First-principles data

crystal; symmetry; method; remark; result
Sc4Ti2C5; C2/m, No. 12; r²SCAN; -; "unit cell volume (22 atoms) 291.5 Å³; volume per atom 13.25 Å³"
TaFe2; Fd-3m, No. 227; optB88-vdW; -; "cell volume 310.9 Å³; number of atoms in the cell 24"
Cs2PdH2; Pnnm, No. 58; r²SCAN; -; "unit-cell volume (Z = 2) 327.1 Å³; volume per atom 32.71 Å³"
Pt2S3; C2/m; r2SCAN+D4; -; "cell volume V 376.8 Å³; number of atoms in the cell 20"
B7Bi3As2Sb2; R3m, No. 160; PBEsol; -; "volume of the conventional unit cell (hexagonal axes) 741.2 Å³; number of formula units Z 3"
antipolar orthorhombic zirconium oxide; -; SevenNet-l3i5 (machine-learned potential); -; "unit cell volume 293.9 Å³; number of formula units Z 8"
ScCa2BiO6; P4/mmm, No. 123; PBEsol; -; volume of the unit cell (Z = 1) 136.6 Å³
NaFeCr2O8; C2/m, No. 12; PBE; -; unit cell volume (24 atoms) 340.1 Å³
O'3-NaNiO2; C2/m; r2SCAN0; -; conventional cell volume (8 atoms) 76.56 Å³
AuSbSe2; C2/m, No. 12; PBE; -; "volume of the conventional unit cell (Z = 2) 191.0 Å³; volume per atom 23.88 Å³"
Ti5ZnIn4; P4/mmm, No. 123; r²SCAN; -; "volume of the conventional unit cell (Z = 1) 183.4 Å³; volume per atom 18.34 Å³"
VCr3Rh12; P4/mmm; r²SCAN; -; "unit cell volume 217.0 Å³; number of atoms in the cell 16"
Ti3Rh6Sn2Ge; Immm, No. 71; HSE06; -; "cell volume (Z = 2) 356.5 Å³; volume per atom 14.86 Å³"
Ca2ZnNBi; P4/mmm, No. 123; r²SCAN; -; "volume of the unit cell 103.5 Å³; number of formula units Z 1"
Ba6AlGaO10; I-42m, No. 121; r²SCAN; -; "conventional cell volume 613.8 Å³; number of atoms in the cell 36"
Cs2CrF5; P4/mmm, No. 123; r2SCAN+U; -; "unit cell volume 172.6 Å³; number of atoms in the cell 8"
Fe6SnSi; P4/mmm; r²SCAN; doubtful: it relaxed to a cell whose proportions differ from the given one's by over 8%; "cell volume (8 atoms) 100.6 Å³; volume per atom 12.58 Å³"
Au3In4Sn2; P-3m1, No. 164; PBEsol; -; "volume of the conventional unit cell (9 atoms) 213.9 Å³; volume per atom 23.77 Å³"
Cs16Ag7Bi8RhCl48; Fm-3m; HSEsol; -; conventional cell volume (320 atoms) 9798 Å³
VCu3Au12; P4/mmm; r²SCAN; -; "conventional cell volume 261.8 Å³; number of atoms in the cell 16"
Pd6Ga2B; Fm-3m; r²SCAN; -; "unit cell volume 510.1 Å³; number of formula units Z 4"
C40 VSi2; P6422; r²SCAN; -; "cell volume 112.6 Å³; number of atoms in the cell 9"
Ge2Te5; C2/m, No. 12; r²SCAN; -; "cell volume 465.7 Å³; number of atoms in the cell 14"
HfFeRhAl; F-43m; SevenNet-l3i5 (machine-learned potential); -; "unit cell volume 233.6 Å³; number of formula units Z 4"